Simulation summary

We ran rigid-ion Morse (force field) on Mg2ZnO3 [P-6m2] and found that its unit-cell volume is 133.3 Å³ and its number of formula units Z is 2.